Y2RuF2 (I4/mmm) was studied in DFT (r2SCAN), where its absorption of a small sphere in water (400 to 700 nm) equals 19 μm²/μm³ and its absorption of a small sphere in water (700 to 1350 nm) equals 3.6 μm²/μm³. MgTaVO6 (P42nm) was studied in DFT (r2SCAN) (remark: signs depend on the cell's orientation), where its second-harmonic coefficient (d31) equals 12.7 pm/V and its second-harmonic coefficient (d33) equals 7.26 pm/V. Within r2SCANh, Cs2SO4 (Pnma) is found to have a highest phonon at Γ with LO-TO splitting of 1175 cm⁻¹. Within DFT (r2SCAN), Zr6MnGe2 (P-62m) is found to have a permittivity at 633 nm (ε1) of -0.35 and a permittivity at 633 nm (ε2) of 20. Within DFT (r2SCAN), post-perovskite calcium ruthenium trioxide is found to have an energy above hull of 0.0 meV/atom, a cohesive energy of 5.45 eV/atom and a density of 5.63 g/cm³. Within HSE06 + spin-orbit coupling, LaTaON2 (Fmmm) is found to have a undoped carriers of each sign (900 K) of 1.1e+16 per cm³. Within hybrid DFT (HSE06), a (100)-oriented YGaF6 surface (Fm-3m) (top layer F, then YGaF4, from the bulk band edges) is found to have a surface electron affinity of 3.69 eV. ordered In0.75Ga0.25Sb0.25As0.75 (Amm2) was studied in DFT (r2SCAN), where its lowest optical phonon at the zone centre (negative if imaginary) equals 43.30 cm⁻¹. The (100) surface of Cd2Sn2As3P (C2) (ending in half a plane of As over CdSn, from the bulk band edges) was studied in r2SCAN+rVV10, where its surface electron affinity equals 4.91 eV. PdAg4Au (C2/m) was studied in DFT (r2SCAN), where its states at Fermi level with spin-orbit coupling equals 0.26 per eV per atom. Within DFT (r2SCAN), a (100)-oriented TiNb5Ir2 surface (P-4m2) (top layer Nb2Ir, then Nb) is found to have a work function of 4.42 eV. Within DFT (r2SCAN), URu2Rh (P4/mmm) is found to have a states at the Fermi level of 0.69 per eV per atom. YMnGe3 (P63/mmc) was studied in DFT (r2SCAN), where its field gradient Vzz (Y) equals 0.69 ×10²¹ V/m², its field gradient's asymmetry (Y) equals 0.00, its field gradient Vzz (Mn) equals -2.70 ×10²¹ V/m², its field gradient's asymmetry (Mn) equals 0.00, its quadrupole coupling size (Mn) equals 21.5 MHz and its highest NQR line (Mn) equals 6.46 MHz. Within DFT (r2SCAN), ScPdGa5 (P4/mmm) is found to have a unscreened plasma energy of free electrons of 5.99 eV, a least unscreened plasma energy over polarisations of 4.15 eV, a lowest plasmon of 14.48 eV, a plasmonic quality −ε1/ε2 at 633 nm of 0.06, a sunlight absorbed by an opaque piece of 35 % and a daylight through a 10 nm film of 15 %. Within hybrid DFT (HSE06), ordered ZrW0.5Mo1.5 (R-3m) is found to have a formation energy of -0.12 eV/atom. Rh3Sn (I4/mmm) (-2% isotropic strain within the (100) plane) was studied in SevenNet-l3i5 (machine-learned potential), where its lowest optical phonon at the zone centre (negative if imaginary) equals 102.1 cm⁻¹. Ti2RhCu2Ge2Si2 (Cmce) was studied in DFT (r2SCAN), where its formation energy equals -0.31 eV/atom. Within PET-OMat-S (machine-learned potential), HfIrSb (P4/nmm) is found to have an energy relative to the F-43m order of 255.2 meV/atom. Within r2SCAN and r2SCAN+rVV10, ordered Mg0.5Cd0.5Te (Amm2) (remark: signs depend on the cell's orientation) is found to have an electrons' part of the Pockels coefficient (r42) of 2.33 pm/V, an electrons' part of the Pockels coefficient (r51) of -2.17 pm/V, an electrons' part of the Pockels coefficient (r23) of 2.18 pm/V, an electrons' part of the Pockels coefficient (r13) of -1.93 pm/V and an electrons' part of the Pockels coefficient (r33) of 0.28 pm/V. Li2TiTaIr2Ga2 (P-4m2) was studied in DFT (r2SCAN), where its colour CIELAB (L*) equals 78, its colour CIELAB (a*) equals -1, its colour CIELAB (b*) equals -3 and its colour CIELAB (C*) equals 3. Within DFT (r2SCAN), SrAu2ZnSi (I-4m2) is found to have a mean Bader basin volume (Sr) of 18.9 Å³, a mean Bader basin volume (Au) of 27.0 Å³, a mean Bader basin volume (Zn) of 14.5 Å³ and a mean Bader basin volume (Si) of 17.0 Å³. Within r2SCAN + spin-orbit coupling, KCaCrCl6 (P-31c) is found to have a magnetic anisotropy constant of -0.0031 MJ/m³, a magnetic anisotropy energy of -0.0048 meV per magnetic atom and a spin magnetisation of 0.14 T. YPtSn3 (I4mm) was studied in DFT (r2SCAN), where its resistivity times mean free path along worst axis equals 71.8 ×10⁻¹⁶ Ω m². Within DFT (r2SCAN), Ti6Ga2O (Fm-3m) is found to have a formation energy of -0.95 eV/atom. LaZn11 (I41/amd) was studied in DFT (r2SCAN), where its shear modulus equals 57.4 GPa, its Young's modulus equals 143 GPa, its Poisson ratio equals 0.24, its density equals 7.54 g/cm³, its hydrostatic bulk modulus equals 91.9 GPa and its universal anisotropy index equals 0.03. Experiment gives LaZn11 (I41/amd) a density of 7.27 g/cm³ (BaCd11 type, X-ray density, X-ray powder diffraction). Within DFT (r2SCAN), CaPt3As (P4/nmm) (remark: with spin-orbit coupling) is found to have an energy above competing phases of 34 meV/atom. Within r2SCAN+U, InTiMoO6 (P42nm) is found to have a hole mass (in the ab plane) of 12 m_e. InGeTe (R-3m) was studied in r2SCAN+rVV10, where its volume equals 31.2 Å³/atom. Within DFT (r2SCAN), Sr3Cu4Zn2 (C2/m) is found to have an elastic constant (C11) of 71.8 GPa, an elastic constant (C12) of 26.9 GPa, an elastic constant (C13) of 23.5 GPa, an elastic constant (C22) of 89.2 GPa, an elastic constant (C23) of 43.4 GPa and an elastic constant (C33) of 61.9 GPa. Within r2SCAN+rVV10, 1L Bi2Te3 in contact with Sb (0001) is found to have a unrelaxed work of separation of 0.406 J/m², a spacing of 2.56 Å, a work function of the contact of 4.39 eV and a change of vacuum level on adding the sheet of -0.0129 eV. P-type conduction in SrLaAuTe2Se (Cmcm) was studied in r2SCAN + spin-orbit coupling (remark: The undoped crystal's own electrons and holes change the coefficient by 10 μV/K or more up to 10¹⁸ per cm³ at 900 K, and the second set's often at heavier doping and lower temperature too. Those values hang on the gap, and on giving electrons and holes the same relaxation time. r2SCAN usually makes a gap too narrow), where its highest power factor over relaxation time (300 K) equals 4.9 ×10¹⁰ W/(m K² s), its highest power factor over relaxation time (600 K) equals 14 ×10¹⁰ W/(m K² s) and its highest power factor over relaxation time (900 K) equals 24 ×10¹⁰ W/(m K² s). Mg2Ir2Ga (P4/mbm) was studied in DFT (r2SCAN), where its absorption of a small sphere in water (400 to 700 nm) equals 17 μm²/μm³ and its absorption of a small sphere in water (700 to 1350 nm) equals 4.3 μm²/μm³.